Simulation summary

intermetallic Rh3IrPt4 (C2/m, No. 12)
functional: r2SCAN
unit-cell volume: 233.1 Å³
number of atoms in the cell: 16
volume per atom: 14.57 Å³

intermetallic ScAu2Zn (P4/mmm, No. 123)
functional: OFR2
unit cell volume: 68.68 Å³
number of atoms in the cell: 4

barium gallium silicide (Ba4Ga3Si5) (P3m1, No. 156)
functional: PBEsol
cell volume: 304.3 Å³
number of atoms in the cell: 12

cubic perovskite cesium calcium tribromide
functional: PBEsol
cell volume V (5 atoms): 179.1 Å³

intermetallic Zr3V2Zn (P4/mmm, No. 123)
functional: PBEsol
remark: not the ground state; doubtful
volume of the conventional unit cell: 105.9 Å³
number of formula units Z: 1
volume per atom: 17.65 Å³

intermetallic RuCuAl2 (P4/mmm, No. 123)
functional: PBE
unit-cell volume: 54.08 Å³
number of formula units Z: 1

scheelite-type LiBiF4
functional: PBE0
unit cell volume: 314.2 Å³
number of formula units Z: 4

intermetallic HfMoCu (P4/nmm, No. 129)
functional: r2SCAN
cell volume: 96.66 Å³
number of atoms in the cell: 6
volume per atom: 16.11 Å³

Ir4SiGe (Pmn21)
functional: HSE06
cell volume: 164.1 Å³
number of atoms in the cell: 12
volume per atom: 13.68 Å³

intermetallic Zr5Fe4Ag (P4/mmm, No. 123)
functional: r2SCAN
unit-cell volume (Z = 1): 170.8 Å³
volume per atom: 17.08 Å³

NaYBr4 (P2/m)
functional: r2SCAN+rVV10
unit-cell volume: 188.5 Å³
number of formula units Z: 1

SrCa3SiTe2 (C2, No. 5)
functional: r2SCAN+rVV10
cell volume V (28 atoms): 842.2 Å³

EuCu4P3 (P4/mmm)
functional: optPBE-vdW
unit cell volume: 124.5 Å³
number of atoms in the cell: 8

Hf2AsSe2 (R-3m)
functional: r2SCAN+D4
unit cell volume (hexagonal axes): 346.6 Å³
number of atoms in the cell: 15

sodium magnesium hydride (Na6MgH8) (Fm-3m, No. 225)
functional: r2SCAN
unit cell volume: 831.0 Å³
number of formula units Z: 4

Hg2SiGe2 (Cm, No. 8)
functional: r2SCAN
cell volume V (Z = 4): 491.7 Å³